First-principles data

Formula, Symmetry, Method, Result
SrCu2SbAs, P4/nmm, r2SCAN, nearest neighbours (Cu–As) 2.50 Å; nearest neighbours (Cu–Sb) 2.62 Å; nearest neighbours (Sr–As) 3.32 Å
cesium silver selenide Cs3AgSe2, R-3c, r2SCAN+rVV10, nearest neighbours (Ag–Se) 2.45 Å; nearest neighbours (Cs–Se) 3.61 Å
intermetallic Ti2Rh9Pd, P4/mmm, r2SCAN, nearest neighbours (Ti–Rh) 2.68 Å; nearest neighbours (Rh–Rh) 2.69 Å; nearest neighbours (Rh–Pd) 2.70 Å
Sr2La2CuMnO8, Pmmm, r2SCAN+U, nearest neighbours (Cu–O) 1.92 Å; nearest neighbours (Mn–O) 1.92 Å; nearest neighbours (La–O) 2.35 Å; nearest neighbours (Sr–O) 2.42 Å
K2AgFeF6, Fm-3m, r2SCAN+U, nearest neighbours (Fe–F) 1.93 Å; nearest neighbours (Ag–F) 2.35 Å; nearest neighbours (K–F) 3.04 Å
magnesium vanadium oxide MgV3O6, P1, r2SCAN+U, nearest neighbours (V–O) 1.83 Å; nearest neighbours (Mg–O) 1.95 Å
Rb2UCl5F, Cm, r2SCAN+U, nearest neighbours (U–F) 2.09 Å; nearest neighbours (U–Cl) 2.61 Å; nearest neighbours (Rb–F) 2.92 Å; nearest neighbours (Rb–Cl) 3.29 Å
intermetallic Rh2IrSn4, C2/m, r2SCAN, nearest neighbours (Rh–Sn) 2.57 Å; nearest neighbours (Ir–Sn) 2.64 Å
sodium amidoborane (NaBNH5), Pbca, r2SCAN+rVV10, nearest neighbours (N–H) 1.02 Å; nearest neighbours (B–H) 1.24 Å; nearest neighbours (Na–H) 2.29 Å
intermetallic V3MnRu4, R-3m, r2SCAN, nearest neighbours (V–Ru) 2.50 Å; nearest neighbours (Mn–Ru) 2.62 Å
Li4MnPtO6, C2, r2SCAN+U, nearest neighbours (Mn–O) 1.91 Å; nearest neighbours (Pt–O) 2.02 Å; nearest neighbours (Li–O) 2.05 Å
KCrSeS, R3m, r2SCAN, nearest neighbours (Cr–S) 2.48 Å; nearest neighbours (Cr–Se) 2.56 Å; nearest neighbours (K–S) 3.10 Å
ordered LaGe0.5Si1.5, Pmm2, r2SCAN, nearest neighbours (Si–Si) 2.36 Å; nearest neighbours (Ge–Si) 2.46 Å; nearest neighbours (La–Si) 3.21 Å; nearest neighbours (La–Ge) 3.25 Å
intermetallic La6NiZn5, Immm, r2SCAN, nearest neighbours (La–Ni) 3.07 Å; nearest neighbours (La–Zn) 3.16 Å
Hf4VN4, I4/m, r2SCAN, nearest neighbours (Hf–N) 2.17 Å; nearest neighbours (V–N) 2.20 Å
RaLaCuO2(BO3), P4bm, r2SCAN+U, nearest neighbours (B–O) 1.38 Å; nearest neighbours (Cu–O) 1.97 Å; nearest neighbours (La–O) 2.53 Å; nearest neighbours (Ra–O) 2.84 Å